{"formula": "HfScZnGa", "sg": "F-43m", "xc": "HSE06 hybrid DFT", "volume of the unit cell (16 atoms) [Å³]": 292.4}
{"formula": "Mn2Au2Te", "sg": "P4/nmm, #129", "xc": "r2SCAN+rVV10", "volume of the unit cell (80 atoms) [Å³]": 1732}
{"formula": "SrAu2GaAl", "sg": "I-4m2, #119", "xc": "OFR2", "volume of the unit cell [Å³]": 210.7, "number of atoms in the cell": 10, "volume per atom [Å³]": 21.07}
{"formula": "La6Co2In", "sg": "Immm", "xc": "r2SCAN meta-GGA", "volume of the unit cell [Å³]": 1050, "number of formula units Z": 4}